Computed values

We ran r²SCAN on MgScS2 in Fd-3m and found that its smallest principal plasma frequency ħω_p is 3.51 eV, its ratio of the second-largest to the largest principal plasma energy is 1, its fraction of incident solar radiation absorbed by a flat surface is 61 %, its daylight transmittance at a film thickness of 200 nm is 16 %, its −Re(ε)/Im(ε) at a wavelength of 555 nm is 0.00 and its 555 nm reflectivity is 8 %.

We ran r²SCAN on Zr3Co8Cu in R3m (wavelength: 633, thickness: 10) and found that its smallest principal plasma frequency ħω_p is 2.38 eV, its ratio of the second-largest to the largest principal plasma energy is 1, its 633 nm reflectivity is 59 %, its −Re(ε)/Im(ε) at a wavelength of 633 nm is 0.10, its L* colour parameter is 80 and its CIELAB red–green component is 1.